Calculated properties

r²SCAN gives HfSe (hafnium selenide) (P-6m2) an absorption of a small sphere in water (400 to 700 nm) of 12 μm²/μm³ and an absorption of a small sphere in water (700 to 1350 nm) of 3.2 μm²/μm³.
r²SCAN gives La2Mg2Ru intermetallic (C2/c) a unscreened plasma energy of free electrons of 2.73 eV, a least unscreened plasma energy over polarisations of 2.25 eV, a lowest plasmon of 12.42 eV, a plasmonic quality −ε1/ε2 at 633 nm of 0.05, a sunlight absorbed by an opaque piece of 41 % and a daylight through a 10 nm film of 25 %.
r²SCAN gives a neutral vacant manganese site in MnAu2Al intermetallic (P4/mmm) (32-atom cell) (remark: not the ground state) a mean outward shift of the defect site's first shell of neighbours of -0.055 Å and a largest shift of a host atom of 0.067 Å.
MS2 predicts that alpha-NaFeO2-type SrHfN2 has a calculated smallest direct gap of 1.012 eV.